Simulation summary

Ca2Ag2In (space group Immm) was studied in r2SCAN meta-GGA, where its L* equals 87, its color coordinate a* equals -1, its CIELAB yellow-blue coordinate b* equals 5 and its chroma C* equals 5. Within r2SCAN meta-GGA, Fe3Pt2 (space group I4/mmm) is found to have a L* of 82, a color coordinate a* of -2, a CIELAB yellow-blue coordinate b* of 1 and a chroma C* of 3. La6Au5Ge (space group Immm) was studied in r2SCAN meta-GGA, where its L* equals 79, its color coordinate a* equals 2, its CIELAB yellow-blue coordinate b* equals 9 and its chroma C* equals 9. Within r2SCAN meta-GGA, Co2PdGe2 (space group P4/mbm) is found to have a L* of 72, a color coordinate a* of 4, a CIELAB yellow-blue coordinate b* of 4 and a chroma C* of 6. Within r2SCAN meta-GGA, Mg5RhPt4 (space group P4/mmm) is found to have a L* of 86, a color coordinate a* of 1, a CIELAB yellow-blue coordinate b* of 6 and a chroma C* of 6. Within r2SCAN meta-GGA, Rh3PdB2 (space group Pm) is found to have a L* of 78, a color coordinate a* of 0.00, a CIELAB yellow-blue coordinate b* of 7 and a chroma C* of 7. Pd6Al5 (space group Immm) was studied in r2SCAN meta-GGA, where its L* equals 82, its color coordinate a* equals 3, its CIELAB yellow-blue coordinate b* equals 20 and its chroma C* equals 20. Fe2RhSi (space group F-43m) was studied in r2SCAN meta-GGA, where its L* equals 81, its color coordinate a* equals 0.00, its CIELAB yellow-blue coordinate b* equals 12 and its chroma C* equals 12. Within r2SCAN meta-GGA, Ba9Sn3N2 (space group P-3m1) is found to have a L* of 74, a color coordinate a* of 0.00, a CIELAB yellow-blue coordinate b* of 10 and a chroma C* of 10. Within r2SCAN meta-GGA, NiPdAs (space group P-62m) is found to have a L* of 77, a color coordinate a* of 1, a CIELAB yellow-blue coordinate b* of 2 and a chroma C* of 2. Fe5Ga2Al (space group I4/mmm) was studied in r2SCAN meta-GGA, where its L* equals 76, its color coordinate a* equals -2, its CIELAB yellow-blue coordinate b* equals -2 and its chroma C* equals 3. Within r2SCAN meta-GGA, Ag2InGeS4 (space group I-4) is found to have a L* of 57, a color coordinate a* of -8, a CIELAB yellow-blue coordinate b* of 4 and a chroma C* of 9.